DFT results

CuAsO4 (C2/m), Cl on O's site, site 4i at 0.15 0 0.59 by r2SCAN+rVV10 with HSE06 band edges (remark: further charges may be stable) => unpaired electron number in the q = +1 state 0.00, unpaired electron number in the q = 0 state 1
GeSi₂As₃ (C2/m, #12), C substitutional on As, Wyckoff 4i, at 0.33 0 0.33 in direct coordinates by r2SCAN+rVV10 with HSE06 band edges => unpaired electron number in the q = 0 state 1, unpaired electron number in the q = -1 state 0.00
olivine-type Mg₂GeSe₄, Al substitutional on Mg, at (0, 0, 0), Wyckoff 4a by r2SCAN with HSE06 band edges => unpaired electron number in the q = +1 state 0.00, unpaired electron number in the q = 0 state 1, unpaired electron number in the q = -1 state 0.00
Ti₂Pt₂SnSi (Pm, #6), N substitutional on Si, at (0.25, 0, 0.24), Wyckoff 1a by r2SCAN with HSE06 band edges (remark: further charges may be stable) => unpaired electron number in the q = +1 state 0.00, unpaired electron number in the q = -2 state 1